First-principles data

Task: estimate the r2SCAN+U result for Rh2O3(II)-type Fe2O3 [Pbcn] (at 300 K).
Answer: frequency at 50% cumulative lattice thermal conductivity for 100 nm grains 107 cm^-1 and frequency at 90% cumulative lattice thermal conductivity for 100 nm grains 256 cm^-1

Task: estimate the a learned potential, on slabs that it relaxed and DFT didn't result for Pt₂Sc₂O₇ [Fd-3m].
Answer: Wulff shape flatness (MLIP-relaxed slabs, no DFT relaxation) 1 and equilibrium crystal shape (ECS) elongation from MLFF-relaxed slabs without DFT relaxation 1

Q: What does r2SCAN+rVV10 give for C₁₀H₁₈O₄Sn₂(011) [P-1] (terminated by 2 H over H (out of H₂C₂O), C (out of H₂C₂), C (out of H₂C), a half-occupied layer of H, SnH₂, a half-occupied layer of H, H, 2 H (out of H₂C), H₂C (out of H₂C₂), HC₂O (out of H₂C₂O), H and HO)?
A: The energy of occupied surface states above the valence band maximum is 0.59 eV, the onset of empty surface states below the bulk CB edge is 0.63 eV and the direction-averaged surface stress (tensile positive) is 0.1 N/m.

Q: What does DFT-PBEsol give for Ca₂HgO₃ [R-3m] (remark: without LO-TO splitting)?
A: The top zone-centre optical mode is 676 cm^-1.

Task: estimate the DFT (r2SCAN) result for LaAgZn₂ [Fm-3m].
Answer: first-neighbor distance r(Ag–Zn) 2.99 Å and first-neighbor distance r(La–Zn) 2.99 Å

Q: What does r2SCAN+rVV10 with HSE06 band edges give for a cubic CoGa(110)/cubic CaS(100) stack (remark: this method failed a lab check: a barrier's change between two metals on one substrate)?
A: The Schottky barrier height for electrons is 0.744 eV and the Schottky barrier height for holes is 2.65 eV.

Q: What does DFT (r2SCAN) give for TiSi on AlGaSb2(001)?
A: The interface energy is 1.36 J/m².

Task: estimate the r2SCAN+rVV10 result for Ag₃IrI₂Cl₆ [C2/m].
Answer: real permittivity ε′ at 633 nm 2.3 and imaginary dielectric function ε_2(633 nm) 1.4